compound & symmetry & method & result \\
\hline
Nb$_{2}$Se(001) [C2/m]/Al$_{2}$O$_{3}$(01-12) [R-3c] junction & - & r²SCAN+rVV10 & d$_{min}$ (film–substrate) 2.26 angstrom; dipole-induced potential shift at the interface 0.0976 eV \\
ZrPdHg2 & P4/mmm & AM05 & average volume per atom 18.8 Å3/atom \\